DFT results

formula, symmetry, theory, result
NiIrZn2, P4/mmm, DFT (r2SCAN), second-order elastic constant C11 333 GPa; second-order elastic constant C12 88.4 GPa; second-order elastic constant C13 176 GPa; second-order elastic constant C33 259 GPa; second-order elastic constant C44 133 GPa; second-order elastic constant C66 49.1 GPa
Hg3RbBr7, #12, r2SCAN+rVV10, second-order elastic constant C11 17.8 GPa; second-order elastic constant C12 10.4 GPa; second-order elastic constant C13 10.8 GPa; second-order elastic constant C22 21.7 GPa; second-order elastic constant C23 8.3 GPa; second-order elastic constant C33 35.6 GPa
Mg5In4Al, P4/mmm, DFT (r2SCAN), second-order elastic constant C11 41.0 GPa; second-order elastic constant C12 47.6 GPa; second-order elastic constant C13 51.6 GPa; second-order elastic constant C33 37.9 GPa; second-order elastic constant C44 20.2 GPa; second-order elastic constant C66 22.7 GPa
Pt2IrRh2Co2, #12, DFT (r2SCAN), second-order elastic constant C44 155 GPa; second-order elastic constant C55 98.2 GPa; second-order elastic constant C66 141 GPa; second-order elastic constant C15 -46.2 GPa; second-order elastic constant C25 -9.0 GPa; second-order elastic constant C35 22.6 GPa
Sm3Si2O6Cl5, #12, DFT (r2SCAN), second-order elastic constant C11 130 GPa; second-order elastic constant C12 20.9 GPa; second-order elastic constant C13 49.4 GPa; second-order elastic constant C22 92.6 GPa; second-order elastic constant C23 5.3 GPa; second-order elastic constant C33 112 GPa
La3Pt4In2Ge2, P-3m1, DFT (r2SCAN), second-order elastic constant C11 152 GPa; second-order elastic constant C12 102 GPa; second-order elastic constant C13 71.2 GPa; second-order elastic constant C33 98.6 GPa; second-order elastic constant C44 33.7 GPa; second-order elastic constant C14 -1.6 GPa
Pb3La4, #220, DFT (r2SCAN), second-order elastic constant C11 94.0 GPa; second-order elastic constant C12 22.8 GPa; second-order elastic constant C44 22.2 GPa
C12H14CoN4O6, #2, r2SCAN+rVV10, second-order elastic constant C45 -8.8 GPa; second-order elastic constant C46 -6.0 GPa; second-order elastic constant C56 9.0 GPa
Ag3BiS3, R3c, DFT (r2SCAN), second-order elastic constant C11 52.4 GPa; second-order elastic constant C12 30.3 GPa; second-order elastic constant C13 26.8 GPa; second-order elastic constant C33 32.0 GPa; second-order elastic constant C44 11.7 GPa; second-order elastic constant C14 0.3 GPa
Au3Cr, #139, DFT (r2SCAN), second-order elastic constant C11 183 GPa; second-order elastic constant C12 110 GPa; second-order elastic constant C13 127 GPa; second-order elastic constant C33 182 GPa; second-order elastic constant C44 63.8 GPa; second-order elastic constant C66 35.1 GPa
Rb3Cr(O2)4, I-42m, DFT (r2SCAN), second-order elastic constant C11 78.1 GPa; second-order elastic constant C12 24.6 GPa; second-order elastic constant C13 18.2 GPa; second-order elastic constant C33 53.9 GPa; second-order elastic constant C44 12.8 GPa; second-order elastic constant C66 13.1 GPa
GaZn4Ag, #12, DFT (r2SCAN), second-order elastic constant C11 60.3 GPa; second-order elastic constant C12 65.1 GPa; second-order elastic constant C13 61.3 GPa; second-order elastic constant C22 154 GPa; second-order elastic constant C23 75.6 GPa; second-order elastic constant C33 155 GPa
BiAgSr, #194, r2SCAN+rVV10, second-order elastic constant C11 107 GPa; second-order elastic constant C12 43.8 GPa; second-order elastic constant C13 20.2 GPa; second-order elastic constant C33 49.7 GPa; second-order elastic constant C44 23.7 GPa
CaCr(PO4)2, C2/m, r2SCAN+U, second-order elastic constant C44 67.1 GPa; second-order elastic constant C55 57.2 GPa; second-order elastic constant C66 57.0 GPa; second-order elastic constant C15 -26.9 GPa; second-order elastic constant C25 -24.5 GPa; second-order elastic constant C35 -11.9 GPa
Sc2BaSb2O, #123, r2SCAN+rVV10, second-order elastic constant C11 144 GPa; second-order elastic constant C12 50.5 GPa; second-order elastic constant C13 31.9 GPa; second-order elastic constant C33 67.4 GPa; second-order elastic constant C44 33.0 GPa; second-order elastic constant C66 64.9 GPa
CoCaF5, #12, r2SCAN+U, second-order elastic constant C46 -12.8 GPa
Rh2NiY2Si3, #38, DFT (r2SCAN), second-order elastic constant C11 264 GPa; second-order elastic constant C12 101 GPa; second-order elastic constant C13 101 GPa; second-order elastic constant C22 232 GPa; second-order elastic constant C23 88.9 GPa; second-order elastic constant C33 252 GPa
Na5H29I2O24, #2, r2SCAN+rVV10, second-order elastic constant C24 -1.4 GPa; second-order elastic constant C25 -1.8 GPa; second-order elastic constant C26 2.4 GPa; second-order elastic constant C34 -2.8 GPa; second-order elastic constant C35 -0.7 GPa; second-order elastic constant C36 5.1 GPa
PdLa2O5, #87, DFT (r2SCAN), second-order elastic constant C11 243 GPa; second-order elastic constant C12 103 GPa; second-order elastic constant C13 79.9 GPa; second-order elastic constant C33 168 GPa; second-order elastic constant C44 42.3 GPa; second-order elastic constant C66 61.0 GPa
NiBaN3, #12, DFT (r2SCAN), second-order elastic constant C46 1.4 GPa
olivine CoLiPO4, -, r2SCAN+U, second-order elastic constant C11 161 GPa; second-order elastic constant C12 73.9 GPa; second-order elastic constant C13 62.3 GPa; second-order elastic constant C22 192 GPa; second-order elastic constant C23 49.7 GPa; second-order elastic constant C33 205 GPa
ZrIr6Si4, P-6m2, DFT (r2SCAN), second-order elastic constant C11 429 GPa; second-order elastic constant C12 189 GPa; second-order elastic constant C13 205 GPa; second-order elastic constant C33 412 GPa; second-order elastic constant C44 95.4 GPa
MnV2O10P2, #14, r2SCAN+U, second-order elastic constant C11 263 GPa; second-order elastic constant C12 71.4 GPa; second-order elastic constant C13 65.2 GPa; second-order elastic constant C22 162 GPa; second-order elastic constant C23 66.7 GPa; second-order elastic constant C33 104 GPa
Co2Ba2Ge2N, #2, DFT (r2SCAN), second-order elastic constant C11 113 GPa; second-order elastic constant C12 29.1 GPa; second-order elastic constant C13 34.0 GPa; second-order elastic constant C22 130 GPa; second-order elastic constant C23 28.5 GPa; second-order elastic constant C33 69.1 GPa
SrAg2F6, P21/m, DFT (r2SCAN), second-order elastic constant C46 6.8 GPa
ThNBr, #129, r2SCAN+rVV10, second-order elastic constant C11 178 GPa; second-order elastic constant C12 62.1 GPa; second-order elastic constant C13 45.0 GPa; second-order elastic constant C33 41.9 GPa; second-order elastic constant C44 36.9 GPa; second-order elastic constant C66 88.3 GPa
Ga6Ba5H2, #165, DFT (r2SCAN), second-order elastic constant C11 59.5 GPa; second-order elastic constant C12 26.2 GPa; second-order elastic constant C13 13.1 GPa; second-order elastic constant C33 52.9 GPa; second-order elastic constant C44 13.4 GPa; second-order elastic constant C14 -1.3 GPa
TiZn2ON2, #36, DFT (r2SCAN), second-order elastic constant C11 184 GPa; second-order elastic constant C12 82.1 GPa; second-order elastic constant C13 90.7 GPa; second-order elastic constant C22 196 GPa; second-order elastic constant C23 111 GPa; second-order elastic constant C33 257 GPa
AlScBa2S5, #36, r2SCAN+rVV10, second-order elastic constant C44 20.4 GPa; second-order elastic constant C55 41.0 GPa; second-order elastic constant C66 33.9 GPa
NaCaBe2B2O6F, #9, DFT (r2SCAN), second-order elastic constant C11 207 GPa; second-order elastic constant C12 38.3 GPa; second-order elastic constant C13 28.8 GPa; second-order elastic constant C22 215 GPa; second-order elastic constant C23 29.4 GPa; second-order elastic constant C33 130 GPa
InHf2C MAX phase, #194, DFT (r2SCAN), second-order elastic constant C11 295 GPa; second-order elastic constant C12 68.5 GPa; second-order elastic constant C13 66.8 GPa; second-order elastic constant C33 261 GPa; second-order elastic constant C44 89.6 GPa
Pb3La5As, #193, DFT (r2SCAN), second-order elastic constant C11 111 GPa; second-order elastic constant C12 32.9 GPa; second-order elastic constant C13 31.1 GPa; second-order elastic constant C33 64.4 GPa; second-order elastic constant C44 23.6 GPa